Calculated properties

Compound & Space group & Case & measured & Functional & Remark & Result \\
\hline
VLi$_2$Cs$_2$Te$_4$ & C222, #21 & - & - & r2SCAN+rVV10 & - & Drude plasma frequency 0.68 eV; RMS Fermi velocity 1.92 ×10⁵ m/s; ρλ 206 ×10⁻¹⁶ Ω m²; plasma frequency along the direction where it is lowest 0.42 eV; Drude plasma energy (maximum over directions) 0.82 eV; resistivity scaling figure of merit ρλ for the best axis 144 ×10⁻¹⁶ Ω m² \\
potassium fluoride & - & Schottky pair, rock-salt & - & RPA+ on r2SCAN's orbitals & - & formation energy for non-interacting defects with full formal charges 2.61 eV \\
GaDy$_3$S$_6$ & Cmc2$_1$, #36 & at 300 K & - & r2SCAN & - & intragrain lattice thermal conductivity along a for a grain size of 100 nm 2.0 W/(m K); lattice thermal conductivity along the b axis within a single 100 nm grain 1.6 W/(m K); grain-interior phonon thermal conductivity parallel to c at 100 nm grain size 2.2 W/(m K) \\
GaInZrTa & P4mm, #99 & - & - & HSE06 & - & elastic Debye temperature θ$_D$ 300.3 K \\
GaCuSi$_2$P$_4$ & I$\bar{4}$2m, #121 & - & - & HSE06+D3 & without LO-TO splitting & highest phonon wavenumber at q = 0 (without LO–TO splitting) 538 cm⁻¹ \\
YPt6Zn & P4/mmm & - & - & r2SCAN & - & DOS at the Fermi level 0.79 per eV per atom \\
Zn$_2$OS & I$\bar{4}$2d, #122 & - & - & r2SCAN, harmonic & - & min ω$_{opt}$(Γ) (r2SCAN, < 0 if imaginary) 102 cm⁻¹; highest q = 0 phonon frequency from the analytic part of the r2SCAN dynamical matrix 476 cm⁻¹; minimum r2SCAN phonon frequency at cell-doubling zone-boundary points (negative if imaginary) 74 cm⁻¹; largest imaginary phonon frequency (r2SCAN, given as negative, 0 if none) 0 cm⁻¹; max. phonon freq. (r2SCAN) 508 cm⁻¹; avg. phonon freq. (DFT, r2SCAN) 261 cm⁻¹ \\
Tm2Si2O7 & P-1 & - & Tm2Si2O7 (type C (monoclinic), C2/m): density 5.91 g/cm³ (powder, X-ray density) & r2SCAN & 4f levels left out & energy above the hull (EAH) 22 meV per atom; calculated density 6.63 g/cm³ \\
Cr$_7$Se$_8$ & C2/m, #12 & - & - & r2SCAN & - & color coordinate L* 53; a* 8; b* coordinate in CIELAB colour space 3; CIE 1976 a,b chroma 9 \\
Sn$_2$Au$_2$Mg$_5$ & Cmce, #64 & - & - & r2SCAN & - & color coordinate L* 91; a* 0.00; b* coordinate in CIELAB colour space 0.00; CIE 1976 a,b chroma 0.00 \\
Mo$_2$Ta$_2$CN$_3$ & Pmm2, #25 & - & - & vdW-DF-cx & doubtful: it includes the strain energy of another functional's geometry & formation enthalpy -0.78 eV per atom \\
Zn$_5$Ir$_2$La & Immm, #71 & - & - & r2SCAN & - & V$_{zz}$ at the La nucleus 14.7 ×10²¹ V/m²; η$_Q$(La) 0.49; magnitude of C$_Q$(La) 73.0 MHz; highest La NQR frequency 15.3 MHz \\